Computed values

Within DFT-r2SCAN, YCo2BP [I4mm] is found to have a cell volume of 127.4 Å³ and a number of formula units Z of 2.

Within HSE06+D3, (NH4)8(ClO4)(IO4)7 [C2] is found to have a cell volume (Z = 2) of 1763 Å³.